La2PTe (space group P4/mmm, No. 123); DFT-PBEsol; polycrystalline shear modulus in the Voigt-Reuss-Hill approximation: 38.06 GPa; aggregate Young's modulus Y (VRH): 96.91 GPa; maximum zone-centre phonon frequency ω_max of the modelled cell: 201.1 cm^-1; mixing energy relative to LaTe and LaP in the Fm-3m structure: 42.70 meV/atom; Poisson's ratio (Voigt–Reuss–Hill average): 0.273; polycrystalline longitudinal sound velocity: 4.470 km/s